| Crystal | Symmetry | Method | Remark | Cell volume [Å³] | Number of atoms in the cell | Volume per atom [Å³] |
|---|---|---|---|---|---|---|
| tetragonal zinc tin oxide (ZnSnO2) | #99 | MACE-MPA-0+D3(BJ) (machine-learned potential) | doubtful: it relaxed to a cell whose proportions differ from the given one's by over 8% | 66.01 | 4 | 16.50 |